Simulation summary

When Nb$_{4}$FeGa [No. 124] is calculated with DFT (r2SCAN), the elastic constant (C11) is 281 GPa, the elastic constant (C12) is 118 GPa, the elastic constant (C13) is 115 GPa, the elastic constant (C33) is 306 GPa, the elastic constant (C44) is 105 GPa and the elastic constant (C66) is 88.4 GPa. We ran r²SCAN+U+rVV10 on NH$_{4}$Ni(HCO$_{2}$)Cl$_{2}$ [No. 15] and found that its elastic constant (C44) is 10.1 GPa, its elastic constant (C55) is 12.7 GPa, its elastic constant (C66) is 12.7 GPa, its elastic constant (C15) is -6.0 GPa, its elastic constant (C25) is -5.0 GPa and its elastic constant (C35) is -17.8 GPa. We ran DFT (r2SCAN) on PtS [P42/m] and found that its Frohlich mass (hole) is 0.96 m_e and its Frohlich mass (electron) is 0.72 m_e. We ran r²SCAN+rVV10 on a neutral aluminum-site vacancy in defect chalcopyrite zinc aluminum telluride (2c position, (x, y, z) = (0, 0.5, 0.25), aluminum-rich environment) and found that its unrelaxed formation energy is 3.82 eV and its change of net moment is 1 μB. We ran DFT (r2SCAN) on oxygen on an interstitial interface site of a TiN(001) film on Si(001) (impurity sheet density 1.35×10¹⁴ cm⁻²) (remark: the contact is strongly strained; an idealized interface; this method failed its lab check) and found that its energy relative to the main interface site (as an interstitial, in the interior of Si) is 1.64 eV, its energy relative to the main interface site (as an interstitial, in the interface) is 0.00 eV and its energy relative to the main interface site (as an interstitial, in the interior of TiN) is 5.66 eV. We ran r²SCAN+rVV10 on a fcc Al(111)/cubic BAs(110) junction (remark: this method failed a lab check: work of separation) and found that its work of separation is 1.29 J/m². When Sc$_{4}$SiC$_{2}$Bi [No. 187] is calculated with DFT (r2SCAN), the absorption of a small sphere in water (400 to 700 nm) is 18 μm²/μm³ and the absorption of a small sphere in water (700 to 1350 nm) is 5.1 μm²/μm³. When BaSrSiO4 [P21/m] is calculated with DFT (r2SCAN), the lattice constant a is 5.589 Å, the lattice constant b is 5.798 Å and the lattice constant c is 7.300 Å.